crystal & space group & theory & result \\
\hline
tetragonal Li12Na3RbSi4O16 & I4/m, no. 87 & DFT (r2SCAN) & mean atomic volume 10.3 Å³/atom \\
AgSn5As4 & I4/mmm & DFT (r2SCAN) & ε″ (interband, 3 eV) 12; ε″ (interband, 5 eV) 2.7 \\
trigonal PdNaRbF6 & P312, no. 149 & DFT (r2SCAN) & ΔE(VB1–VB2) 0.00 eV \\
W2MoNiB3 & Cmcm & DFT (r2SCAN) & unscreened Drude plasma energy 4.07 eV; lowest principal unscreened plasma frequency 3.80 eV; solar-weighted absorptance of an optically thick sample 41 %; T_lum (film thickness 10 nm) 18 %; width of the energy range where the principal components of Re ε differ in sign 0.00 eV; mean interband ε″ (800–2500 nm) 45 \\